Calculated properties

* AlInN2(110) (Pmc2_1) [wurtzite (10-10)]/SrNb2O6(101) (P2_1/c) stack: r2SCAN+rVV10 with HSE06 band edges valence band lineup (AlInN2 measured from SrNb2O6) 2.08 eV, conduction band lineup (AlInN2 measured from SrNb2O6) 0.0883 eV
* Pm-3m LaZn(111) on Fm-3m CaF2(111), fit 3: r2SCAN+rVV10 with HSE06 band edges (remark: this method failed a lab check: a barrier's change between two metals on one substrate) Schottky barrier to the conduction band 2.24 eV, Schottky barrier to the valence band 7.25 eV
* 4H-SiC/a-Ba2Nd2O5 interface: dielectric-dependent PBE0 (remark: a learned potential made the glass; 4f levels left out) computed Eg of the dielectric 4.133 eV
* Bi(SeO3)Cl (space group P212121): r²SCAN strongest infrared line wavenumber 705 cm^-1, infrared intensity IIR of the strongest IR-active phonon 870 km/mol, total IR intensity 4191 km/mol, max. polar LO freq. 809 cm^-1
* Ti5Si3 on CdZnTe2(001): r²SCAN interfacial energy σ 0.72 J/m2
* cubic MoSi (space group P2_13, #198): r²SCAN shear modulus G 126.3 GPa, Young's modulus E 319 GPa
* tetragonal Sc3RhAu2 (space group P4/mmm, #123): PET-OMat-S (machine-learned potential) K0 114 GPa
* orthorhombic ordered Sn0.5Ge0.5P (space group Ima2, #46): r²SCAN spectral position of the reflectivity minimum 720 nm, reflectance at the dip 49 %
* triclinic Hg3CrO6 (space group P-1, #2): HSE06 computed smallest direct band-gap energy Eg,dir 2.48 eV
* Ba2MnS3F2 (space group Pnma): r²SCAN slope of Eg versus pressure 9.9 meV/GPa, computed band gap volume deformation potential -0.42 eV, computed aV (lowest direct gap) -0.99 eV, logarithmic volume derivative of the magnetic moment 0.25, bulk modulus B 41.9 GPa
* SrTa2O3(PO4)2 (space group R-3m): r²SCAN Ta quadrupolar coupling constant CQ (absolute value) 670 MHz, highest-frequency Ta NQR line 144 MHz, principal component of the electric field gradient at the phosphorus site -4.12 ×10²¹ V/m², η of the EFG at P 0.00
* tetragonal CaRuIrGa2 (space group P4/nmm, #129): r²SCAN 400–700 nm absorption cross section per volume of a sphere in water in the small-particle limit 17 μm²/μm³, 700–1350 nm absorption cross section per volume of a sphere in water in the small-particle limit 4.1 μm²/μm³
* hexagonal Ti6PdSn2 (space group P-62m, #189): r²SCAN tin 5p occupation number per atom 3.2, mean energy of the filled tin 5p states measured from the Fermi level -3.08 eV
* orthorhombic HoAu3 (space group Pmmn, #59): r²SCAN (remark: 4f moments left out) net spin moment 0.00 μB/atom
* triclinic Nb2Te9 (space group P-1, #2): r2SCAN+rVV10 energy above the convex hull 19 meV/atom, E_coh 3.61 eV per atom, volumetric mass density 6.13 g/cc, SOC-corrected formation energy -0.325 eV per atom
* trigonal Na3GaVO4 (space group P3m1, #156): r²SCAN intermediate-to-maximum principal plasma frequency ratio 0.90, fraction of incident solar radiation absorbed by a flat surface 65 %, daylight transmittance at a film thickness of 10 nm 95 %, plasmonic quality factor −ε1/ε2 at 633 nm 0.00, spectral reflectance at 633 nm 16 %, average interband ε2 from 800 to 2500 nm 2.5
* monoclinic Ba3In2Ga2 (space group C2/m, #12): r²SCAN imaginary part of the interband dielectric function at 0.5 eV 28, imaginary part of the interband dielectric function at 0.75 eV 26, imaginary part of the interband dielectric function at 1 eV 20, imaginary part of the interband dielectric function at 1.25 eV 19, imaginary part of the interband dielectric function at 1.5 eV 18, imaginary part of the interband dielectric function at 2 eV 13
* Cu2CdSiSeS3 (space group Cm), Cr on Cu's site: r2SCAN with HSE06 band edges (remark: further charges may be stable) no. of unpaired electrons for defect charge +1 4, no. of unpaired electrons for defect charge 0 5
* amorphous La2Si2O7, C on Si's site, mean over sites: r²SCAN (remark: the same calculation in HSE06 failed its lab check; a learned potential made the glass) (0/+1) defect level above the top of the valence band 0.33 eV, (-1/0) defect level above the top of the valence band 4.06 eV, (-2/-1) defect level above the top of the valence band 2.39 eV, (-2/0) defect level above the top of the valence band 3.22 eV
* monoclinic Ba2PuPoO6 (space group C2/m, #12): r2SCAN shifted to the HSE06 gap index of refraction for b-polarized light (589 nm) 2.20, n at 589 nm along the indicatrix axis 10° from the crystallographic c axis 2.23, refractive index at 589 nm in a direction 46° from the a axis 2.29
* orthorhombic TaRuP (space group Pnma, #62), electrons as charge carriers: HSE06 with spin–orbit coupling Seebeck coefficient at 600 K and a carrier concentration of 1e+18 cm⁻³ -4 uV/K, Seebeck coefficient at 600 K and a carrier concentration of 1e+19 cm⁻³ -4 uV/K, Seebeck coefficient at 600 K and a carrier concentration of 1e+20 cm⁻³ -4 uV/K, Seebeck coefficient at 600 K and a carrier concentration of 1e+21 cm⁻³ -6 uV/K
* monoclinic LuSc3C2Cl4 (space group Pm, #6): rVV10 (remark: doubtful: it relaxed to a cell whose proportions differ from the given one's by over 8%) reciprocal of the direction-averaged inverse hole effective mass 0.950 m_e, G_VRH 28.07 GPa, Hill-averaged Young's modulus 70.67 GPa, highest Γ-point phonon frequency of the simulation cell 571.1 cm^-1, ΔH_mix relative to Lu2CCl2 (R-3m) and Sc2CCl2 (R-3m) 6.714 meV/atom, Poisson's ratio from the Hill-averaged bulk and shear moduli 0.259
* orthorhombic TlEuI3 (space group Cmcm, #63): r2SCAN+rVV10 computed smallest direct band-gap energy Eg,dir 0.91 eV, computed Eg (with SOC) 0.52 eV
* orthorhombic Ca3Cu2O5 (space group Immm, #71): AM05 heat of formation -2.08 eV per atom